Simulation summary

Compound & Space group & Theory & Result \\
\hline
Hg5Se2Te3 & R3m & DFT-PBE & unit cell volume (hexagonal axes) 1030 Å³; number of atoms in the cell 30 \\
tetragonal NiGa$_{5}$ & I4/mcm & DFT-r2SCAN & unit cell volume 378.2 Å³; number of formula units Z 4 \\
triclinic Se$_{2}$Br$_{3}$Cl$_{3}$ & P$\bar{1}$ & r²SCAN+D4 & unit cell volume 473.6 Å³; number of formula units Z 2; volume per atom 29.60 Å³ \\
orthorhombic Al$_{4}$B$_{3}$As$_{7}$ & Imm2 & DFT-r2SCAN & unit cell volume (28 atoms) 523.2 Å³; volume per atom 18.68 Å³ \\